| Compound | Space group | System | Theory | Result |
|---|---|---|---|---|
| Fe4NiGa5 | P4/mmm | - | DFT-PBEsol | net magnetization 0.23 μB per atom |
| Ta2O5 | C2/m | - | DFT-r2SCAN | average frequency weighted by the Ta partial VDOS 190 cm⁻¹; average frequency weighted by the O partial VDOS 440 cm⁻¹ |
| BaCd2P2 | P-3m1 | at 300 K | r2SCAN+rVV10 | median heat-carrier MFP 51 nm; κ-weighted median phonon speed 2.1 km/s; thermal-conductivity-weighted median phonon lifetime 22 ps |
| CsCoPdF6 | Imma | - | r2SCAN+U | conduction-band density-of-states effective mass 8.9 m_e; conduction-band effective DOS at 300 K 6.7e+20 per cm³; energy distance to the next-lowest conduction band with the same spin orientation 0.45 eV; valence-band hole effective mass 3.3 m_e; valence-band density-of-states effective mass 6.0 m_e; effective valence band density of states (300 K) 3.7e+20 per cm³ |
| Rb2PdOSe | Imm2 | - | RS-DDH | calculated min. direct gap 3.204 eV |
| La6Mg23P | Fm-3m | - | DFT-r2SCAN | minimum La–P interatomic distance 2.96 Å; nearest-neighbour Mg–Mg distance 2.99 Å |
| PaO2Br | Cmcm | - | DFT-HSE06 | calculated electronic band gap 3.84 eV |
| NaCuSnS3 | P21/m | - | DFT-r2SCAN | m_e*[010] 0.23 m_e; effective mass m_n* for electrons 19° away from the a axis 2.4 m_e; electron effective mass m_e* at 19° from the (001) normal 3.1 m_e |